Simulation summary

* CCa₄N₄ (102) (space group Pnma, no. 62), outermost layer N (out of CaN₂), subsurface C (out of CaC), Ca (out of CaC), CaN, CaCN₂, CaN (out of CaN₂) and N: DFT (r2SCAN) mean in-plane tensile surface stress 0.4 N/m
* BrCl₅Li₂Sn₂ (space group P1, no. 1): DFT (r2SCAN) calculated Eg^dir 3.953 eV
* 6H-SZn (space group P6₃mc, no. 186), O substituting for S, site 2a at 0 0 0.13, in the growth that favours it most: r2SCAN with HSE06 band edges E_form (EF at midgap) 0.62 eV
* Sr₂Zn₃ (space group Cmce, no. 64): DFT (r2SCAN) volume-normalised absorption cross-section of a small spherical particle in water over 400–700 nm 27 μm²/μm³, volume-normalised absorption cross-section of a small spherical particle in water over 700–1350 nm 4.5 μm²/μm³
* C15 Cr₂Ti, +2.4% uniaxial strain along [111], other dimensions held: PET-OMAD-S (machine-learned potential) energy difference ΔE with respect to the unstrained lattice 5.794 meV/atom, uniaxial stress (+ tensile, − compressive) 5.915 GPa
* Pb₂Pt₃Te₂ (space group Pmmn, no. 59): r2SCAN+rVV10, from the Fermi surface mean plasma energy ħω_p 3.14 eV
* Al₀.₁₂₅Ga₀.₈₇₅As₀.₅₆₂₅P₀.₄₃₇₅/In₀.₆₂₅Ga₀.₃₇₅As₀.₂₅P₀.₇₅ interface on GaAs(001): HSE06 with spin–orbit coupling conduction band lineup (In₀.₆₂₅Ga₀.₃₇₅As₀.₂₅P₀.₇₅ measured from Al₀.₁₂₅Ga₀.₈₇₅As₀.₅₆₂₅P₀.₄₃₇₅) -0.382 eV, valence band lineup (Al₀.₁₂₅Ga₀.₈₇₅As₀.₅₆₂₅P₀.₄₃₇₅ measured from In₀.₆₂₅Ga₀.₃₇₅As₀.₂₅P₀.₇₅) 0.033 eV, calculated band gap of Al₀.₁₂₅Ga₀.₈₇₅As₀.₅₆₂₅P₀.₄₃₇₅ 1.780 eV, calculated band gap of In₀.₆₂₅Ga₀.₃₇₅As₀.₂₅P₀.₇₅ 1.430 eV
* Ce(AsO4)Cl (space group C2/m): DFT (r2SCAN) mean Bader charge on cerium atoms 2.49 e, mean Bader charge on arsenic atoms 2.89 e, mean Bader charge on oxygen atoms -1.19 e, mean Bader charge on chlorine atoms -0.59 e